{"compound": "Ca2Pd8As", "space_group": "Amm2", "method": "r2SCAN meta-GGA", "reflectance at a wavelength of 450 nm [%]": 55, "reflectance at a wavelength of 550 nm [%]": 61, "reflectance at a wavelength of 633 nm [%]": 61, "reflectance at a wavelength of 650 nm [%]": 61}
{"compound": "Ag9Au2Sn", "space_group": "P4/mmm", "method": "r2SCAN meta-GGA", "reflectance at a wavelength of 450 nm [%]": 76, "reflectance at a wavelength of 550 nm [%]": 83, "reflectance at a wavelength of 633 nm [%]": 86, "reflectance at a wavelength of 650 nm [%]": 86}
{"compound": "Mg4In7Al", "space_group": "P-3m1", "method": "r2SCAN meta-GGA", "reflectance at a wavelength of 450 nm [%]": 86, "reflectance at a wavelength of 550 nm [%]": 85, "reflectance at a wavelength of 633 nm [%]": 84, "reflectance at a wavelength of 650 nm [%]": 84}
{"compound": "La4P2SeBr", "space_group": "P2/m", "method": "r2SCAN+rVV10", "reflectance at a wavelength of 450 nm [%]": 21, "reflectance at a wavelength of 550 nm [%]": 13, "reflectance at a wavelength of 633 nm [%]": 9, "reflectance at a wavelength of 650 nm [%]": 13}
{"compound": "YNbRu2", "space_group": "P4/mmm", "method": "r2SCAN meta-GGA", "reflectance at a wavelength of 450 nm [%]": 52, "reflectance at a wavelength of 550 nm [%]": 57, "reflectance at a wavelength of 633 nm [%]": 55, "reflectance at a wavelength of 650 nm [%]": 55}
{"compound": "Sc2Ti3Si4", "space_group": "P21/c", "method": "r2SCAN meta-GGA", "reflectance at a wavelength of 450 nm [%]": 44, "reflectance at a wavelength of 550 nm [%]": 47, "reflectance at a wavelength of 633 nm [%]": 47, "reflectance at a wavelength of 650 nm [%]": 48}
{"compound": "LiHoSn", "space_group": "P63mc", "method": "r2SCAN meta-GGA", "reflectance at a wavelength of 450 nm [%]": 39, "reflectance at a wavelength of 550 nm [%]": 49, "reflectance at a wavelength of 633 nm [%]": 54, "reflectance at a wavelength of 650 nm [%]": 54}
{"compound": "Ti2Ta2Nb5", "space_group": "P-1", "method": "r2SCAN meta-GGA", "reflectance at a wavelength of 450 nm [%]": 50, "reflectance at a wavelength of 550 nm [%]": 49, "reflectance at a wavelength of 633 nm [%]": 56, "reflectance at a wavelength of 650 nm [%]": 59}
{"compound": "Rh2Pt4Sb", "space_group": "C2/m", "method": "r2SCAN meta-GGA", "reflectance at a wavelength of 450 nm [%]": 64, "reflectance at a wavelength of 550 nm [%]": 69, "reflectance at a wavelength of 633 nm [%]": 69, "reflectance at a wavelength of 650 nm [%]": 69}
{"compound": "Nb2CSe", "space_group": "P63/mmc", "method": "r2SCAN meta-GGA", "reflectance at a wavelength of 450 nm [%]": 37, "reflectance at a wavelength of 550 nm [%]": 53, "reflectance at a wavelength of 633 nm [%]": 59, "reflectance at a wavelength of 650 nm [%]": 60}
{"compound": "Mg4Sn3", "space_group": "Immm", "method": "r2SCAN meta-GGA", "reflectance at a wavelength of 450 nm [%]": 78, "reflectance at a wavelength of 550 nm [%]": 75, "reflectance at a wavelength of 633 nm [%]": 68, "reflectance at a wavelength of 650 nm [%]": 68}
{"compound": "Zr3Rh9Sn3Si2", "space_group": "P-62m", "method": "r2SCAN meta-GGA", "reflectance at a wavelength of 450 nm [%]": 48, "reflectance at a wavelength of 550 nm [%]": 50, "reflectance at a wavelength of 633 nm [%]": 51, "reflectance at a wavelength of 650 nm [%]": 52}